First-principles data

Compound  Space group  Method  Volume [Å³/atom]
Sr4TiTa3O12  Im-3m  r²SCANh  12.8